Simulation summary

Compound  Symmetry  Theory  CIE L*  a* value  CIELAB yellow-blue coordinate b*  CIELAB chroma C*
BaZnIn4  Cmcm  r²SCAN  87  1  2  2
orthorhombic Y4PdGe3  Pmm2, #25  r²SCAN  72  4  3  5
Y2Pd9In  P4/mmm  r²SCAN  78  -1  -2  3
orthorhombic ordered Sr2.5Ca0.5As2  Immm, #71  r²SCAN+rVV10  62  -3  -2  4